According to GGA-PBEsol, Bi2SrO4 (C2/m) has a unit cell volume of 261.3 Å³ and a number of formula units Z of 2.